Computed values

Ga3Cu2Ta (P4/mmm); r²SCAN; atomic volume: 14.4 Å3/atom
ordered ScSn2.5Ge0.5 (Amm2); PET-MAD-S 1.6 (machine-learned potential); atomic volume: 24.3 Å3/atom
Mg2Ag2Au3 (C2/m); r²SCAN; atomic volume: 17.5 Å3/atom
CsIr2O4 (P21/m); r²SCAN; atomic volume: 16.7 Å3/atom